- V4Al41 (F-43m, #216): DFT (r2SCAN) shear elastic modulus 50.7 GPa, elastic modulus 129 GPa, lateral contraction ratio ν 0.28, ρ 2.95 g/cm³, B 96.3 GPa, universal anisotropy index A^U 0.79
- HgReO4 (mercury(I) perrhenate) (P21/c, #14): r²SCAN+rVV10 shear elastic modulus 11.9 GPa, elastic modulus 31.0 GPa, lateral contraction ratio ν 0.30, ρ 7.62 g/cm³, B 24.7 GPa, universal anisotropy index A^U 1.3 [observed: HgReO4 (phase not stated): density = 7.23 g/cm³]
- Ag2Cr2O7 (silver dichromate) (P-1, #2): DFT (r2SCAN) shear elastic modulus 14 GPa, elastic modulus 39 GPa
- Y4CoGa3 (Pmm2, #25): DFT (r2SCAN) shear elastic modulus 35.1 GPa, elastic modulus 89.9 GPa, lateral contraction ratio ν 0.28, ρ 5.59 g/cm³, B 67.3 GPa, universal anisotropy index A^U 1.2
- La10Ge4N3 (I4/mmm, #139): DFT (r2SCAN) shear elastic modulus 35.5 GPa, elastic modulus 90.8 GPa, lateral contraction ratio ν 0.28, ρ 6.40 g/cm³, B 69.2 GPa, universal anisotropy index A^U 0.42
- LaMg15 (P-6m2, #187): DFT (r2SCAN) shear elastic modulus 12.2 GPa, elastic modulus 32.9 GPa, lateral contraction ratio ν 0.35, ρ 2.17 g/cm³, B 36.5 GPa
- Sr2Th5V8O32 (P-4, #81): DFT (r2SCAN) shear elastic modulus 49 GPa, elastic modulus 131 GPa
- Co3Ga2Al2 (R-3m): DFT (r2SCAN) shear elastic modulus 79.4 GPa, elastic modulus 199 GPa, lateral contraction ratio ν 0.25, ρ 6.81 g/cm³, B 134 GPa, universal anisotropy index A^U 0.61
- KPtGa6 (P4/nmm, #129): DFT (r2SCAN) shear elastic modulus 25 GPa, elastic modulus 66 GPa
- FeCN3H6Se2 (P-1, #2): r²SCAN+rVV10 shear elastic modulus 6 GPa, elastic modulus 16 GPa
- Rh2VSi (Cmcm, #63): DFT (r2SCAN) shear elastic modulus 105 GPa, elastic modulus 272 GPa, lateral contraction ratio ν 0.30, ρ 8.83 g/cm³, B 223 GPa, universal anisotropy index A^U 0.14
- SrRhSi (P4/nmm): DFT (r2SCAN) shear elastic modulus 32 GPa, elastic modulus 76 GPa
- ScPd5Al4 (P4/mmm, #123): DFT (r2SCAN) shear elastic modulus 45.9 GPa, elastic modulus 125 GPa, lateral contraction ratio ν 0.37, ρ 7.64 g/cm³, B 157 GPa, universal anisotropy index A^U 2.7
- RbV5S8 (Cm): DFT (r2SCAN) shear elastic modulus 42.2 GPa, elastic modulus 104 GPa, lateral contraction ratio ν 0.23, ρ 3.81 g/cm³, B 64.2 GPa, universal anisotropy index A^U 0.33
- SrBe2N2 (I4/mcm): DFT (r2SCAN) shear elastic modulus 75.1 GPa, elastic modulus 184 GPa, lateral contraction ratio ν 0.23, ρ 3.75 g/cm³, B 97.7 GPa, universal anisotropy index A^U 1.9
- ScRh3Al2 (P-3m1, #164): DFT (r2SCAN) shear elastic modulus 100 GPa, elastic modulus 255 GPa, lateral contraction ratio ν 0.28, ρ 7.92 g/cm³, B 189 GPa, universal anisotropy index A^U 0.01